## MgBe2Zn2S5 (R3m)
r²SCAN results
unit-cell volume (hexagonal axes, Z = 3): 542.5 Å³
volume per atom: 18.08 Å³

## tetragonal Ti3Co2Ga (P4/mmm, No. 123)
r²SCAN results
unit-cell volume (6 atoms): 84.72 Å³

## orthorhombic WNbV2O8 (Pmmm, No. 47)
MACE-MPA-0 (machine-learned potential) results
remark: doubtful: it relaxed to a cell whose proportions differ from the given one's by over 8%
unit-cell volume (12 atoms): 139.2 Å³

## hexagonal Mg2Tl (P-62m, No. 189)
r²SCAN results
unit-cell volume (Z = 3): 207.3 Å³

## Hg2Mg2SSe3 (P3m1)
PBEsol results
unit-cell volume (8 atoms): 213.1 Å³

## orthorhombic InAl4N5 (Pna2_1, No. 33)
HSE06 results
unit-cell volume: 449.2 Å³
number of atoms in the cell: 40

## cubic CsKHgTe (F-43m, No. 216)
r²SCAN results
unit-cell volume: 658.6 Å³
number of atoms in the cell: 16

## rhombohedral LaAgPdIn (R3m, No. 160)
PBEsol results
unit-cell volume (hexagonal axes, Z = 3): 270.2 Å³
volume per atom: 22.51 Å³